First-principles data

Formula & Space group & Functional & Total spin moment [μB per formula unit] \\
\hline
ScZrMoTc3 & R3m & r2SCAN & 0.00 \\
LaLu3Pa4O16 & P-4m2 & HSE06 & 0.00 \\